Simulation summary

Formula  Symmetry  Theory  Remark  Formation energy [eV/atom]
platinum manganese  No. 123  HSEsol  -  -0.87
SrZrP₂O₈  No. 164  SCAN  -  -3.13
MgNiZn11  C2/m  r2SCAN  -  -0.07
Hf₅TaFe₆  No. 65  r2SCAN  -  -0.12
Hf₄BP₃  No. 221  SevenNet-0 (machine-learned potential)  -  -1.11
Sc₅Pt₄Ga  No. 123  r2SCAN  -  -1.19
Sc₂MgZr₃  No. 63  r2SCAN  -  0.04
AgHg₂InTeSe₃  No. 8  LDA  doubtful: it includes the strain energy of another functional's geometry  -0.24
Sc6MgRh5  Immm  r2SCAN  -  -0.87
Ba2Ni(OH)6  P21/c  r²SCAN+U  -  -1.74
C₆H₁₆GaNO  No. 4  r²SCAN+rVV10  -  -0.26
LaYCo₂Ru₂  No. 115  PBEsol  -  -0.12
Tl₄CdI₆  No. 128  r²SCAN+rVV10  -  -0.74
MnSnI₄  No. 12  r²SCAN+U+rVV10  -  -0.67
zircon erbium orthovanadate  -  r2SCAN  -  -3.32
ZrTiW2Si2  P4mm  vdW-DF-cx  doubtful: it includes the strain energy of another functional's geometry  -0.49